- Au8Sb in I4/mmm: r2SCAN meta-GGA average Bader volume of Au 18.3 Å^3, average Bader volume of Sb 18.8 Å^3